The inner-shell 3d electrons of Nb atoms in Nb7Co6 (R-3m, #166) (reference: niobium, in space group 229) was studied in r2SCAN, where its binding energy from the Fermi level equals 202.78 eV, its binding energy shift equals 0.48 eV, its initial state part of the shift equals 0.48 eV and its screening part of the shift equals 0.00 eV.
CrF3 (R-3c, #167) (calculated at 600 K) was studied in r²SCAN+U, where its median free path (heat carriers) equals 14 nm, its median speed (heat carriers) equals 3.7 km/s and its median lifetime (heat carriers) equals 3.5 ps.
Within r2SCAN, ZnMnSnS4 (Imma, #74) is found to have a mean Bader charge (Zn) of 0.99 e, a mean Bader charge (Mn) of 1.30 e, a mean Bader charge (Sn) of 1.71 e and a mean Bader charge (S) of -1.00 e.
Within r2SCAN, Li2C2 (Immm, #71) (calculated at 300 K) is found to have a cubic forces at classical thermal displacements percent of harmonic of 23.